{"formula": "Ca8PtAg2", "sg": "Cm", "xc": "r²SCAN", "Ca 3d contribution to N(EF) in states per eV per Ca atom": 0.55, "Pt 5d contribution to N(EF) in states per eV per Pt atom": 0.081, "Ag 4d contribution to N(EF) in states per eV per Ag atom": 0.027}
{"formula": "Nd8CoGa3", "sg": "P6_3mc", "xc": "r²SCAN", "size of the Ga NMR quadrupolar coupling CQ [MHz]": 11.3, "position of the highest-frequency peak in the gallium NQR spectrum [MHz]": 6.39}
{"formula": "Y3Ni8Pd", "sg": "R3m", "xc": "r²SCAN", "E_form [eV/atom]": -0.36}
{"formula": "Ba2Zn2Sn", "sg": "Cmmm", "xc": "r²SCAN", "calculated Eg [eV]": 0.00}
{"formula": "Sr2ZnHfS5", "sg": "Cmc2_1", "case": "mobile holes (h⁺)", "xc": "r²SCAN with spin–orbit coupling", "S (300 K, doping 1e+18 cm⁻³) [μV/K]": 525, "S (300 K, doping 1e+19 cm⁻³) [μV/K]": 332, "S (300 K, doping 1e+20 cm⁻³) [μV/K]": 167}
{"formula": "ScMn4Ga8", "sg": "I4/mmm", "xc": "r²SCAN", "electric field gradient Vzz at Sc [×10²¹ V/m²]": 3.75, "η of the EFG at Sc": 0.00, "size of the Sc NMR quadrupolar coupling CQ [MHz]": 19.9, "position of the highest-frequency peak in the scandium NQR spectrum [MHz]": 4.27, "electric field gradient Vzz at Mn [×10²¹ V/m²]": -4.96, "η of the EFG at Mn": 0.01}
{"formula": "CsZn4As3", "sg": "P4/mmm", "xc": "r²SCAN", "Cs 5p orbital occupancy per atom": 6.0, "band center ε_5p − E_VBM of occupied Cs states [eV]": -9.43, "Zn 3d orbital occupancy per atom": 10, "band center ε_3d − E_VBM of occupied Zn states [eV]": -7.50, "As 4s orbital occupancy per atom": 1.8, "band center ε_4s − E_VBM of occupied As states [eV]": -10.88}
{"formula": "LaAu2ZnCd", "sg": "F222", "xc": "OFR2", "remark": "doubtful: it includes the strain energy of another functional's geometry", "ΔH_mix relative to LaAu2Zn2 (I4/mmm) and LaAu2Cd2 (I4/mmm) [meV/atom]": 20.28}
{"formula": "P4/nmm Ba2OTe(001) on P63mc CdSe(10-10)", "xc": "r²SCAN+rVV10", "W_sep [J/m^2]": 0.430, "shortest film–substrate distance [Å]": 2.87, "interface dipole potential step ΔV [eV]": -1.49}
{"formula": "MgZnAl4", "sg": "Cmc2_1", "xc": "r²SCAN", "B0 [GPa]": 77}
{"formula": "BiSbO3", "sg": "Pnnm", "case": "mobile holes (h⁺)", "xc": "HSE06 with spin–orbit coupling", "S (900 K, doping 1e+18 cm⁻³) [μV/K]": 826, "S (900 K, doping 1e+19 cm⁻³) [μV/K]": 627, "S (900 K, doping 1e+20 cm⁻³) [μV/K]": 429, "S (900 K, doping 1e+21 cm⁻³) [μV/K]": 233}
{"formula": "MoCo2B4", "sg": "Immm", "xc": "r²SCAN", "R at λ = 450 nm [%]": 48, "R at λ = 550 nm [%]": 56, "R at λ = 633 nm [%]": 59, "R at λ = 650 nm [%]": 60}
{"formula": "CsMnBr3 (cesium manganese tribromide)", "sg": "Pm-3m", "xc": "PET-OMat-S (machine-learned potential)", "B0 [GPa]": 26}
{"formula": "Ta2NbWRu2", "sg": "Cmmm", "case": "pressure: 15 GPa", "xc": "r²SCAN", "remark": "without LO-TO splitting", "ω_max(Γ) [1/cm]": 265}
{"formula": "Hf2MoAl", "sg": "P4/mmm", "xc": "r²SCAN", "Drude plasma frequency [eV]": 4.29, "√⟨v_F²⟩ [×10⁵ m/s]": 5.07, "λ × ρ0 [×10⁻¹⁶ Ω m²]": 14.0, "minimum plasma frequency [eV]": 3.45, "largest principal value of ωp [eV]": 4.65, "ρλ along the most favorable axis [×10⁻¹⁶ Ω m²]": 11.9}
{"formula": "HfNi4Al3", "sg": "R-3m", "xc": "r²SCAN", "interband imaginary permittivity ε″ at 3 eV": 12, "interband imaginary permittivity ε″ at 5 eV": 11}
{"formula": "potassium Kurrol's salt (KPO3)", "xc": "r²SCAN", "E_hull [meV/atom]": 0.0, "cohesive energy (E_coh) [eV/atom]": 5.00, "ρ [g/cm3]": 2.42, "measured": "KPO3 (phase not stated): density 2.39 g/cm³"}
{"formula": "Mg3Pd2In2", "sg": "R-3m", "xc": "r²SCAN", "hyperbolic bandwidth [eV]": 0.00, "average interband ε₂ between 800 and 2500 nm": 23}
{"formula": "Ba3InSe4Cl", "sg": "I4/mcm", "case": "(112) surface, ending in half a plane of In2Cl2 over Se, from the bulk band edges", "xc": "r²SCAN+rVV10", "CBM depth below vacuum [eV]": 2.91}
{"formula": "Ni2AgSi4", "sg": "R-3m", "xc": "r²SCAN", "ε1 at 633 nm": 6.2, "absorptive part ε2 of the complex permittivity for 633 nm light": 16}
{"formula": "Pt2TiAl", "sg": "Pmmn", "xc": "r²SCAN", "remark": "metallic, and in good metals electrons carry most of the heat", "B/G ratio": 5.18, "longitudinal sound velocity vL [km/s]": 4.52, "S-wave velocity VS [km/s]": 1.77, "average acoustic velocity [km/s]": 2.01, "characteristic Debye temperature Θ [K]": 242, "minimum lattice thermal conductivity [W/(m·K)]": 0.74}
{"formula": "Hf2TiS2Se4", "sg": "P3m1", "case": "(0001)-plane biaxial strain: -1.5%", "xc": "PBEsol+DMFT", "largest long-lived d-shell local moment in the paramagnetic state [μB]": 0.059, "largest instantaneous d-shell magnetic moment [μB]": 1.458, "quasiparticle mass enhancement": 1.083}
{"formula": "La2CoSi", "sg": "Amm2", "xc": "r²SCAN", "asymptotic Curie temperature [K]": 76}
{"formula": "junction between β-(In0.125Ga0.875)2O3 and β-Ga2O3, (001) orientation, at the in-plane lattice constant of β-Al1.5In0.5O3", "xc": "a dielectric-dependent hybrid with spin–orbit coupling", "remark": "this method failed a lab check: barrier for holes", "barrier height for holes going from β-(In0.125Ga0.875)2O3 to β-Ga2O3 [eV]": 0.0107}